RbHgGaF6 in P312, No. 149 | r2SCAN meta-GGA | E_hull: 29 meV/atom | E_coh: 3.56 eV atom⁻¹ | theoretical density: 4.76 g/cc | E_form (SOC): -2.518 eV atom⁻¹